Task: estimate the r²SCAN+U result for NiO6Pd3 [Cmmm].
Answer: principal EFG component V_zz at the Ni site 8.65 ×10²¹ V/m², (V_xx − V_yy)/V_zz at the Ni site 0.43, absolute value of eQV_zz/h at the nickel nucleus 33.9 MHz and max. NQR freq. (Ni) 17.5 MHz

Q: What does r²SCAN+rVV10 give for Ba2InIrN [P4/mmm]?
A: The principal EFG component V_zz at the Ba site is -17.6 ×10²¹ V/m², the (V_xx − V_yy)/V_zz at the Ba site is 0.31, the absolute value of eQV_zz/h at the barium nucleus is 100 MHz and the max. NQR freq. (Ba) is 50.9 MHz.

Q: What does r²SCAN give for BaCo2Si2 [I4/mmm]?
A: The principal EFG component V_zz at the Ba site is -13.2 ×10²¹ V/m², the (V_xx − V_yy)/V_zz at the Ba site is 0.00, the absolute value of eQV_zz/h at the barium nucleus is 75.5 MHz, the max. NQR freq. (Ba) is 37.7 MHz, the principal EFG component V_zz at the Co site is -2.59 ×10²¹ V/m² and the (V_xx − V_yy)/V_zz at the Co site is 0.00.

Task: estimate the r²SCAN+rVV10 result for AcBr6KSn [P42nm].
Answer: principal EFG component V_zz at the K site 0.42 ×10²¹ V/m², (V_xx − V_yy)/V_zz at the K site 0.18, absolute value of eQV_zz/h at the potassium nucleus 0.611 MHz, max. NQR freq. (K) 0.307 MHz, principal EFG component V_zz at the Ac site 9.20 ×10²¹ V/m² and (V_xx − V_yy)/V_zz at the Ac site 0.75